Computed values

Compound & Space group & Case & Theory & ΔE_H* (r2SCAN) [eV] \\
\hline
orthorhombic PtSi & Pnma & (011) surface & r²SCAN & -0.82 \\